Computed values

According to Band-to-band tunnelling model with HSE06 gap and PBE momentum matrix elements, a 9-µm-thick 4H-Al$_3$GaN$_4$ layer with a doping concentration of 2 × 10¹⁵ cm⁻³ has a log10 of the tunneling current density at breakdown of -14.2 A/cm².